Simulation summary

r2SCAN gives the amorphous ZrO2–Ti3Mo interface (remark: a learned potential made the glass; this method failed a lab check: effective work function on HfO₂) an EWF of 3.77 eV.